triclinic Ni<sub>2</sub>PdSe<sub>4</sub> (P-1) by r2SCAN meta-GGA → stiffness coefficient c<sub>45</sub> -1.9 GPa, stiffness coefficient c<sub>46</sub> 1.5 GPa, stiffness coefficient c<sub>56</sub> -1.8 GPa
triclinic CuZn<sub>3</sub>InS<sub>5</sub> (P1), Cu-site Mg, 1a (0.5, 0.87, 0.4), allowed μ<sub>i</sub> giving the lowest defect ΔH<sub>f</sub> by r²SCAN with HSE06 band edges (remark: further charges may be stable) → formation energy (charge +1, Fermi level at VBM) -0.95 eV, formation energy (charge -1, Fermi level at VBM) 3.43 eV